| crystal | functional | remark | result | measured |
|---|---|---|---|---|
| Mg (0001)–RuSi (110) interface | r2SCAN+rVV10 | - | interfacial work of separation 2.18 J m⁻²; adhesion energy W$_{ad}$ (capped at twice the metal's surface energy) 1.33 J m⁻²; wetting angle 0 deg; interfacial separation 2.33 angstrom | - |
| two-layer InTe | r2SCAN+rVV10 | this method failed a lab check: work of separation | work of adhesion 0.23 J m⁻² | - |
| AcCl$_3$ (10$\bar{1}$0) [P6$_3$/m] covered by Mg$_2$Ge (111) [Fm$\bar{3}$m] | r2SCAN+rVV10 | - | interfacial work of separation 0.32 J m⁻²; minimum interfacial distance 2.67 angstrom; dipole-induced potential shift at the interface -0.42 eV | - |
| P41212 Ti5Si4(101) on P63/mmc C(0001) | r2SCAN+rVV10 | - | interfacial work of separation 0.41 J m⁻²; minimum interfacial distance 2.37 angstrom; work function of Ti$_5$Si$_4$ minus that of C 0.17 eV | - |
| PtSn$_2$ (110) [Fm$\bar{3}$m] covered by TaSb$_2$ (001) [C2/m] | r2SCAN+rVV10 | - | interfacial work of separation 1.94 J m⁻²; minimum interfacial distance 2.71 angstrom; work function of TaSb$_2$ minus that of PtSn$_2$ -0.68 eV | - |
| BiVO$_4$ (11$\bar{1}$) [C2/c] covered by CaMg$_2$As$_2$ (10$\bar{1}$1) [P$\bar{3}$m1], coincidence cell 2 | r2SCAN+rVV10 | - | interfacial work of separation 0.796 J m⁻²; minimum interfacial distance 1.98 angstrom; dipole-induced potential shift at the interface -0.0492 eV | - |
| I-4 Cu2ZnGeTe4(001) on Fd-3m ZnRh2O4(100) | r2SCAN+rVV10 | - | interfacial work of separation 2.13 J m⁻²; minimum interfacial distance 1.75 angstrom | - |
| Fm-3m Pd(100) on Pm-3m NbO(100) | r2SCAN+rVV10 | - | interfacial work of separation 4.72 J m⁻²; minimum interfacial distance 2.43 angstrom; work function of Pd minus that of NbO 1.74 eV | - |
| GdGaO$_3$ (001) [Pnma] covered by La$_3$TaO$_7$ (001) [Cmcm] | r2SCAN+rVV10 | - | interfacial work of separation 1.86 J m⁻²; minimum interfacial distance 2.03 angstrom | - |
| Fm-3m HfN(100) on Fm-3m Cu(111), fit 4 | r2SCAN+rVV10 | - | interfacial work of separation 2.46 J m⁻²; minimum interfacial distance 2.50 angstrom; work function of HfN minus that of Cu -2.73 eV | - |
| MnPt (110) [P4/mmm] covered by Sn (100) [I4$_1$/amd], coincidence cell 2 | r2SCAN+rVV10 | - | interfacial work of separation 2.41 J m⁻²; minimum interfacial distance 2.75 angstrom; work function of Sn minus that of MnPt -0.462 eV | - |
| AgAlTe$_2$ (110) [I$\bar{4}$2d] covered by Co (10$\bar{1}$1) [P6$_3$/mmc] | r2SCAN+rVV10 | this method failed a lab check: work of separation | interfacial work of separation 1.65 J m⁻² | - |
| CaPdF$_6$ (01$\bar{1}$2) [R$\bar{3}$] covered by Ti$_3$Al (0001) [P6$_3$/mmc] | r2SCAN+rVV10 | this method failed a lab check: work of separation | interfacial work of separation 7.02 J m⁻² | - |
| TlBiS$_2$ (0001) [R$\bar{3}$m] covered by NiMnSb (111) [F$\bar{4}$3m] | r2SCAN+rVV10 | this method failed a lab check: work of separation | interfacial work of separation 1.56 J m⁻² | - |
| Ir (111)–PdSi (011) interface | r2SCAN+rVV10 | this method failed its lab check | interfacial work of separation 3.72 J m⁻²; adhesion energy W$_{ad}$ (capped at twice the metal's surface energy) 3.72 J m⁻²; wetting angle 74 deg | - |
| Cmcm ZrSi2(010) on Fm-3m LiCl(100) | r2SCAN+rVV10 | this method failed a lab check: work of separation | interfacial work of separation 1.14 J m⁻² | - |
| P212121 BaSiO3(001) on P42/mnm TiO2(101) | r2SCAN+rVV10 | - | interfacial work of separation 1.20 J m⁻²; minimum interfacial distance 2.05 angstrom; dipole-induced potential shift at the interface -2.84 eV | - |
| In (101)–corundum-structured Al$_2$O$_3$ (11$\bar{2}$0) interface | r2SCAN+rVV10 | this method failed a lab check: a work of adhesion's change between two substrates | interfacial work of separation 0.560 J m⁻²; adhesion energy W$_{ad}$ (capped at twice the metal's surface energy) 0.557 J m⁻²; wetting angle 85.5 deg | In on Al2O3: work of adhesion = 0.245 J/m² (liquid metal, at metal's melting point) |
| CaF$_2$ (110) [Fm$\bar{3}$m] covered by Rb$_2$O (110) [Fm$\bar{3}$m] | r2SCAN+rVV10 | - | interfacial work of separation 0.86 J m⁻²; minimum interfacial distance 2.15 angstrom; dipole-induced potential shift at the interface -0.62 eV | - |
| P-3m1 Ag2BaS2(0001) on P-3m1 HfS2(0001) | r2SCAN+rVV10 | - | interfacial work of separation 0.52 J m⁻²; minimum interfacial distance 2.74 angstrom; dipole-induced potential shift at the interface -0.34 eV | - |
| MgTa$_2$O$_6$ (100) [P4$_2$/mnm] covered by IrF$_3$ (10$\bar{1}$1) [R$\bar{3}$c] | r2SCAN+rVV10 | - | interfacial work of separation 0.975 J m⁻²; minimum interfacial distance 1.85 angstrom; dipole-induced potential shift at the interface 1.26 eV | - |
| GaP (110) [F$\bar{4}$3m] covered by Ca$_2$SnO$_4$ (101) [Pbam] | r2SCAN+rVV10 | - | interfacial work of separation 1.02 J m⁻²; minimum interfacial distance 1.89 angstrom; dipole-induced potential shift at the interface -1.57 eV | - |
| Ti$_5$Si$_3$ (10$\bar{1}$1) [P6$_3$/mcm] covered by Rh (110) [Fm$\bar{3}$m] | r2SCAN+rVV10 | - | interfacial work of separation 5.74 J m⁻²; minimum interfacial distance 2.30 angstrom; work function of Rh minus that of Ti$_5$Si$_3$ 0.919 eV | - |
| P42/nmc HfO2(100) on I-4 Cu2ZnSnS4(100) | r2SCAN+rVV10 | - | interfacial work of separation 0.62 J m⁻²; minimum interfacial distance 1.69 angstrom; dipole-induced potential shift at the interface -1.08 eV | - |